DFT results

We ran r2SCAN meta-GGA on orthorhombic LaEu₃Si₄ in Pmm2 and found that its mean Bader effective charge Q_B of La is 1.25 e, its mean Bader effective charge Q_B of Eu is 1.16 e and its mean Bader effective charge Q_B of Si is -1.18 e.
When tetragonal Mg₄AlSn in P4/mmm is calculated with r2SCAN meta-GGA, the mean Bader effective charge Q_B of Mg is 1.45 e, the mean Bader effective charge Q_B of Al is -2.94 e and the mean Bader effective charge Q_B of Sn is -2.85 e.
We ran r2SCAN meta-GGA on CuPS in Pnma and found that its mean Bader effective charge Q_B of Cu is 0.49 e, its mean Bader effective charge Q_B of P is 0.26 e and its mean Bader effective charge Q_B of S is -0.75 e.
We ran r2SCAN meta-GGA on rhombohedral SrCa₂Zn₂Ga₂ in R3̄m and found that its mean Bader effective charge Q_B of Sr is 1.38 e, its mean Bader effective charge Q_B of Ca is 1.27 e, its mean Bader effective charge Q_B of Zn is -0.63 e and its mean Bader effective charge Q_B of Ga is -1.33 e.
When orthorhombic Sc₅CoPd₂ in Pbam is calculated with r2SCAN meta-GGA, the mean Bader effective charge Q_B of Sc is 1.37 e, the mean Bader effective charge Q_B of Co is -2.28 e and the mean Bader effective charge Q_B of Pd is -2.27 e.
We ran r2SCAN meta-GGA on zinc-blende GaAs and found that its mean Bader effective charge Q_B of Ga is 0.76 e and its mean Bader effective charge Q_B of As is -0.76 e.
We ran r²SCAN+rVV10 on monoclinic Ba₂(CN₂)ICl in Cm and found that its mean Bader effective charge Q_B of Ba is 1.58 e, its mean Bader effective charge Q_B of C is 1.68 e, its mean Bader effective charge Q_B of N is -1.63 e, its mean Bader effective charge Q_B of I is -0.76 e and its mean Bader effective charge Q_B of Cl is -0.82 e.
When rhombohedral Zn₂GaCr₃Se₈ in R3̄m is calculated with r2SCAN meta-GGA, the mean Bader effective charge Q_B of Zn is 0.84 e, the mean Bader effective charge Q_B of Ga is 1.17 e, the mean Bader effective charge Q_B of Cr is 1.29 e and the mean Bader effective charge Q_B of Se is -0.84 e.
When tetragonal Ti₂VAl in P4/mmm is calculated with r2SCAN meta-GGA, the mean Bader effective charge Q_B of Ti is 0.78 e, the mean Bader effective charge Q_B of V is -0.59 e and the mean Bader effective charge Q_B of Al is -0.98 e.
We ran r2SCAN meta-GGA on orthorhombic Y₂RuAuAl₄ in Amm2 and found that its mean Bader effective charge Q_B of Y is 1.65 e, its mean Bader effective charge Q_B of Ru is -3.77 e, its mean Bader effective charge Q_B of Au is -3.37 e and its mean Bader effective charge Q_B of Al is 0.96 e.
When La2O2(CN2) in P-3m1 is calculated with r2SCAN meta-GGA, the mean Bader effective charge Q_B of La is 2.14 e, the mean Bader effective charge Q_B of C is 1.71 e, the mean Bader effective charge Q_B of O is -1.36 e and the mean Bader effective charge Q_B of N is -1.63 e.
We ran r2SCAN meta-GGA on monoclinic Cu₂Au₂Ga in C2/c and found that its mean Bader effective charge Q_B of Cu is 0.22 e, its mean Bader effective charge Q_B of Au is -0.51 e and its mean Bader effective charge Q_B of Ga is 0.59 e.
When Pd8Zn2In in Immm is calculated with r2SCAN meta-GGA, the mean Bader effective charge Q_B of Pd is -0.23 e, the mean Bader effective charge Q_B of Zn is 0.51 e and the mean Bader effective charge Q_B of In is 0.85 e.
We ran r2SCAN meta-GGA on monoclinic Sc₆Ge₂SeS₃ in C2/m and found that its mean Bader effective charge Q_B of Sc is 1.63 e, its mean Bader effective charge Q_B of Ge is -1.87 e, its mean Bader effective charge Q_B of Se is -1.44 e and its mean Bader effective charge Q_B of S is -1.54 e.
We ran r2SCAN meta-GGA on orthorhombic RuSeS in Pmn2₁ and found that its mean Bader effective charge Q_B of Ru is 0.55 e, its mean Bader effective charge Q_B of Se is -0.12 e and its mean Bader effective charge Q_B of S is -0.44 e.
When orthorhombic La₄SbP₃ in Pmmm is calculated with r²SCAN+rVV10, the mean Bader effective charge Q_B of La is 1.68 e, the mean Bader effective charge Q_B of Sb is -1.53 e and the mean Bader effective charge Q_B of P is -1.73 e.